First-principles data

* InSe [#139]: self-consistent phonons (a learned potential corrected by r²SCAN+rVV10, on DFT's structure as the potential relaxed it when warm) lattice anharmonicity σ at 600 K (SCPH with an r²SCAN-corrected force field, zero-point effects omitted) 0.45, static ω of the softest cell-doubling phonon (T = 600 K, SCPH, r²SCAN-corrected ML potential) -26 cm⁻¹, static frequency of the lowest-lying zone-centre optic mode at 600 K by SCPH with an interatomic potential corrected to the r2SCAN level -19 cm⁻¹, static ω_min in the supercell (SCPH, r2SCAN-corrected ML potential, T = 600 K) -26 cm⁻¹, SCPH atomic volume at 600 K using an r2SCAN-corrected potential 25.45 A^3/atom, anharmonicity score σ^A at 600 K from SCPH using an r2SCAN+rVV10-corrected MLIP 0.464